Calculated properties

Formula	Space group	Method	Remark	Result
Zn0.71Ga0.19Sn0.1O1.195 glass	-	r2SCAN+rVV10	a learned potential made the glass	density (d) 5.594 g/cc; E-modulus 98.350 GPa; average cation coordination 4.399; average bond distance 1.977 Å; energy of formation -1.671 eV/atom
MgCd2Te3	Cc	r2SCAN+rVV10	-	theoretical density 5.12 g/cc; E_compound − E_competing phases 2 meV/atom; cohesive energy Ec 2.68 eV/atom
Bi12RuO20	I23	r2SCAN	-	theoretical density 9.08 g/cc
Fe83P17 glass	-	r2SCAN	a learned potential made the glass	density (d) 7.198 g/cc; mean coordination number (MCN) 12.439; average bond distance 2.573 Å; energy of formation -0.074 eV/atom
Y3NbO7	Pnma	HSE06	-	theoretical density 5.402 g/cc; ⟨dNN⟩ 2.082 Å; unit cell dimension a 7.376 Å; b 10.50 Å; c-axis lattice parameter 7.491 Å; first-shell ⟨d⟩ at the Y site 2.340 Å
YAgBi2S5	Cmc21	r2SCAN+rVV10	-	theoretical density 5.86 g/cc
CsDySb2Te5	Pnma	r2SCAN+rVV10	-	theoretical density 5.83 g/cc; E_compound − E_competing phases 28 meV/atom
TiPt7	I4/mmm	r2SCAN	-	theoretical density 19.32 g/cc; E_compound − E_competing phases 26 meV/atom; cohesive energy Ec 6.06 eV/atom; N(EF) 0.86 per eV per atom